{"compound": "SrLaMgTaO6", "space_group": "Pc", "system": "F-for-O substitution, site 2a at 0.0 0.48 0.79", "method": "r2SCAN with HSE06 band edges", "remark": "further charges may be stable", "zero-phonon line energy E_ZPL for capture of a hole by the defect with charge 0 [eV]": 4.90, "relaxation energy E_rel (hole capture, initial charge 0) [eV]": 1.13, "mean phonon energy Eph for capture of a hole by the 0 charge state [meV]": 66, "lower bound to the Huang-Rhys S factor for hole capture at a centre in charge state 0": 17.0, "classical activation energy for non-radiative capture of a hole by the defect with charge 0 [eV]": 3.14, "peak photon energy emitted if hole capture by the 0 charge state is radiative [eV]": 3.77}
{"compound": "MgGa2SnAs4", "space_group": "I-42m", "system": "Cr-for-Sn substitution", "method": "r2SCAN+rVV10 with HSE06 band edges", "remark": "further charges may be stable", "zero-phonon energy for electron capture at a centre of charge 0 [eV]": 0.64, "reorganisation energy λ for electron capture by a centre of charge 0 [eV]": 0.17, "mean phonon energy ħω for electron capture at q = 0 [meV]": 22, "lower bound on the Huang–Rhys factor S for electron capture in charge state 0": 8.0, "classical electron capture barrier for charge state 0 [eV]": 0.31, "vertical emission energy for radiative electron capture by the 0 state [eV]": 0.47}
{"compound": "YBiO3", "space_group": "Pnma", "system": "Zr-for-Y substitution", "method": "r2SCAN with HSE06 band edges", "zero-phonon line energy E_ZPL for capture of a hole by the defect with charge -1 [eV]": 2.53, "relaxation energy E_rel (hole capture, initial charge -1) [eV]": 0.89, "mean phonon energy Eph for capture of a hole by the -1 charge state [meV]": 44, "classical activation energy for non-radiative capture of a hole by the defect with charge -1 [eV]": 0.76, "peak photon energy emitted if hole capture by the -1 charge state is radiative [eV]": 1.64, "photoluminescence linewidth at 300 K for recombination of a valence-band hole with the defect in charge state -1 [eV]": 0.56}
{"compound": "α-lithium hexafluoroaluminate", "system": "Mg-for-Al substitution", "method": "r2SCAN with HSE06 band edges", "remark": "further charges may be stable", "zero-phonon energy for electron capture at a centre of charge 0 [eV]": 7.38, "reorganisation energy λ for electron capture by a centre of charge 0 [eV]": 2.17, "mean phonon energy ħω for electron capture at q = 0 [meV]": 55, "lower bound on the Huang–Rhys factor S for electron capture in charge state 0": 39.3, "classical electron capture barrier for charge state 0 [eV]": 3.11, "vertical emission energy for radiative electron capture by the 0 state [eV]": 5.20}